| compound | space group | functional | remark | result |
|---|---|---|---|---|
| Na<sub>3</sub>O<sub>4</sub>Sb | P-43n | r²SCAN+rVV10 | - | volume of the conventional unit cell 233.6 Å³; number of formula units Z 2; volume per atom 14.60 Å³ |
| BaO<sub>6</sub>PdSrZr | F-43m | r2SCAN meta-GGA | - | volume of the conventional unit cell 535.4 Å³; number of atoms in the cell 40 |
| AcGe<sub>2</sub> | P4<sub>3</sub>32 | r2SCAN meta-GGA | - | volume of the conventional unit cell (12 atoms) 321.8 Å³ |
| CuPtTe | P-3m1 | r²SCAN+D4 | - | volume of the conventional unit cell 113.3 Å³; number of atoms in the cell 6; volume per atom 18.88 Å³ |
| Bi<sub>2</sub>ClInSe<sub>4</sub> | C2/m | PET-MAD-S 1.6 (machine-learned potential) | doubtful: it relaxed to a cell whose proportions differ from the given one's by over 8% | volume of the conventional unit cell (16 atoms) 440.6 Å³ |
| Sc<sub>3</sub>Te | Cmcm | AM05 | - | volume of the conventional unit cell (16 atoms) 367.9 Å³ |
| EuFe<sub>4</sub>Si<sub>2</sub> | P4<sub>2</sub>/mnm | PBE+U | - | volume of the conventional unit cell 195.9 Å³; number of atoms in the cell 14; volume per atom 13.99 Å³ |
| ClOSb | P4/nmm | SevenNet-0+D3(BJ) (machine-learned potential) | doubtful: it relaxed to a cell whose proportions differ from the given one's by over 8% | volume of the conventional unit cell (6 atoms) 101.6 Å³ |
| Mg2Cd | Cmcm | MACE-MPA-0 (machine-learned potential) | - | volume of the conventional unit cell (Z = 4) 263.6 Å³; volume per atom 21.97 Å³ |
| GaRe | P2<sub>1</sub>3 | GGA-PBEsol | - | volume of the conventional unit cell (Z = 4) 115.5 Å³ |
| AgBiLi<sub>2</sub>O<sub>4</sub> | P2/c | r2SCAN meta-GGA | - | volume of the conventional unit cell 186.7 Å³; number of formula units Z 2 |
| SiF4 | C2/c | r²SCAN+D3(BJ) | - | volume of the conventional unit cell (20 atoms) 271.4 Å³; volume per atom 13.57 Å³ |
| Ag<sub>2</sub>LaSn<sub>2</sub>Sr | P-3m1 | SevenNet-l3i5 (machine-learned potential) | - | volume of the conventional unit cell 169.4 Å³; number of formula units Z 1 |
| Mn | Im-3m | GGA-PBE | not the ground state | volume of the conventional unit cell 21.87 Å³; number of atoms in the cell 2; volume per atom 10.93 Å³ |
| Sn3As2Se6 | P-3 | r²SCAN+rVV10 | - | volume of the conventional unit cell 305.7 Å³; number of formula units Z 1 |
| AlGaN<sub>2</sub> | R3m | GGA-PBEsol | - | volume of the conventional unit cell (hexagonal axes) 131.1 Å³; number of formula units Z 3 |